First-principles data

## Cu3TiF8 [P1]
r2SCAN+U results
theoretical E_gap: 0.60 eV

## Ga₆Zr [Fm3̄m]
LDA results
bulk modulus: 84 GPa

## hexagonal CdSe(101̄0)/cubic MgTe₂(100)
r2SCAN+rVV10 with HSE06 band edges results
valence band offset E_v(CdSe) − E_v(MgTe₂): -0.393 eV
conduction band offset E_c(CdSe) − E_c(MgTe₂): -0.678 eV

## Ga₂Hf₃ [P4/mbm], +1% biaxial strain in the (001) plane
HISS results
theoretical E_gap: 0.00 eV